Simulation summary

r²SCAN + spin-orbit coupling predicts that FeCo₂B (Pnma, no. 62) has a spin part of the magnetisation of 1.70 T.

r²SCAN-L predicts that In₂SbAs (P6̄m2, no. 187) (at 1 GPa) has a D(E) averaged from about 0.4 eV below to about 0.4 eV above EF of 0.442 states/eV per atom.

r²SCAN+rVV10 gives Na4Y3BiTe8 (R-3m) a convex hull distance ΔE_hull of 4 meV atom⁻¹, a crystal binding energy relative to isolated atoms of 3.85 eV/atom, a crystal density of 5.24 g/cc and a formation enthalpy with spin-orbit coupling of -1.316 eV/atom.

DFT-PBEsol predicts that Fe2CuAl3 (P4/mmm) has a lowest ω_opt(Γ) (< 0 if imaginary) of 151.1 cm⁻¹.

DFT-PBEsol predicts that FeCoPt3Ni4 (Cm) has a D(E) averaged from about 0.4 eV below to about 0.4 eV above EF of 1.118 states/eV per atom, a spin polarization near EF of -41.16 %, an isotropic shear modulus μ (Hill approximation) of 104.3 GPa, an E_VRH of 273.5 GPa, a maximum zone-centre phonon frequency ω_max of the modelled cell of 253.2 cm⁻¹ and a largest local spin magnetic moment μ_spin of 2.875 μB.

DFT-r2SCAN gives LiEuP₄O₁₂ (C2/c, no. 15) (at 600 K) a phonon frequency below which 50% of the heat is carried for a grain size of 100 nm of 59 cm⁻¹ and a phonon frequency below which 90% of the heat is carried for a grain size of 100 nm of 566 cm⁻¹.

DFT-r2SCAN predicts that VFeRhGa (F4̄3m, no. 216) has an occupation n_4s per Ga atom of 1.2, a centre of gravity of the occupied Ga 4s states with respect to the Fermi energy of -7.83 eV, an occupation n_4p per Ga atom of 2.6 and a centre of gravity of the occupied Ga 4p states with respect to the Fermi energy of -3.82 eV.

r²SCAN+rVV10 with HSE06 band edges gives Sb on Ge's site in PdGeSeS2 (C2/m) (in the growth that favours it most) a formation energy for EF in the middle of the band gap of 1.30 eV.

HSE06 + spin-orbit coupling gives electrons in NaNbO2 (P63/mmc) a Seebeck coefficient (1e+18 cm⁻³ doping, 600 K) of -780 uV/K, a Seebeck coefficient (1e+19 cm⁻³ doping, 600 K) of -582 uV/K, a Seebeck coefficient (1e+20 cm⁻³ doping, 600 K) of -385 uV/K and a Seebeck coefficient (1e+21 cm⁻³ doping, 600 K) of -197 uV/K.

DFT-r2SCAN gives Hf₃ZrO₈ (P1, no. 1) a Fröhlich polaron constant α of conduction electrons of 3.36, a polaron binding energy for electrons of 271 meV, a Fröhlich α (holes) of 3.34, a polaronic binding energy of a hole of 269 meV and a m* (hole polaron) of 5.0 mₑ.

DFT-r2SCAN gives CsRbAuP (Ama2, no. 40) (remark: doubtful) an average ε∞ of 6.058 and a n∞ (orientational average) of 2.461.

r²SCAN+U gives Ba₇Mn(BO₃)₆ (R3̄, no. 148) a total magnetic moment per atom of 0.09 μB per atom.

DFT-PBEsol gives Y₅CuIn₄ (P4/mmm, no. 123) a cell volume per atom of 24.3 Å3/atom.

DFT-r2SCAN predicts that Ir3Te4Se2 (C2/m) has an occupation n_5d per Ir atom of 7.9, a centre of gravity of the occupied Ir 5d states with respect to the Fermi energy of -3.31 eV, an occupation n_5s per Te atom of 1.8, a centre of gravity of the occupied Te 5s states with respect to the Fermi energy of -12.35 eV, an occupation n_5p per Te atom of 3.9 and a centre of gravity of the occupied Te 5p states with respect to the Fermi energy of -4.33 eV.

HSE06 + spin-orbit coupling gives SrCd₂Sb₂ (P3̄m1, no. 164) an intrinsic thermopower at 300 K of -235 uV/K, an intrinsic thermopower at 600 K of -173 uV/K and an intrinsic thermopower at 900 K of -126 uV/K.

DFT-r2SCAN gives the neutral La vacancy in La₂CrO₆ (C2/c, no. 15) (La-rich) an E_f (unrelaxed) of 15.35 eV and a net moment change of 1 μB.

r²SCAN + spin-orbit coupling gives holes in CaYCuSe2S (Cmcm) a Seebeck coefficient (1e+18 cm⁻³ doping, 900 K) of 704 uV/K, a Seebeck coefficient (1e+19 cm⁻³ doping, 900 K) of 511 uV/K, a Seebeck coefficient (1e+20 cm⁻³ doping, 900 K) of 318 uV/K and a Seebeck coefficient (1e+21 cm⁻³ doping, 900 K) of 150 uV/K.

r²SCAN+U predicts that Cs₂Pu₃O₈(SeO₃)₂ (P1̄, no. 2) has a magnitude of the spin contribution to the plutonium magnetic moment in the presence of SOC of 1.56 μB and a total spin moment M_spin with spin–orbit coupling (SOC) of 5.62 μB per formula unit.

DFT-r2SCAN predicts that Ba₂CaMnO₆ (Fm3̄m, no. 225) has a cell volume per atom of 14.0 Å3/atom.

WC gives LiCu₂BiS₄ (I4̄2m, no. 121) a cell volume per atom of 20.8 Å3/atom.

r²SCAN+U and PBEsol+U predicts that Ti₃O₅ (P2/c, no. 13) has an ion-clamped dielectric constant of 5.77, a lattice contribution to the static dielectric constant of 14.4, a refractive index (RI) of 2.40, a Δn of 0.067, a reflectivity below the band gap of 0.170 and an electronic polarizability of 12.8 Å³ per formula unit. Measurements on Ti3O5 (C2/m) find a refractive index of 2.32 (at 589 nm, greatest principal value).

DFT-r2SCAN gives Sn₇SSe₅Te (R3m, no. 160) a ΔHf of -0.38 eV/atom.

HSE06+D3(BJ) gives SbF4 (P1) a calculated Eg (direct) of 5.936 eV.

DFT-r2SCAN predicts that La3Pd2B2N3 (I4/mmm) has a lightness in the CIE L*a*b* color space of 55, a CIELAB a* of 4, a CIELAB b* of -6 and a C* of 7.